DFT results

Formula  Symmetry  System  Theory  Result
monoclinic HfO2  -  substitutional Mg impurity at the Hf site neighboring an interstitial H atom  r2SCAN  metastable (0/-1) charge transition level above the VBM 0.08 eV; metastable (-2/-3) charge transition level above the VBM 2.74 eV
wurtzite GaN  P63mc  Ge on Ga's site next to O on N's site  HSE06  metastable (+2/+1) charge transition level above the VBM 2.85 eV; metastable (+2/+1) charge transition level below the CBM 0.35 eV; metastable (+1/0) charge transition level above the VBM 2.37 eV; metastable (+1/0) charge transition level below the CBM 0.82 eV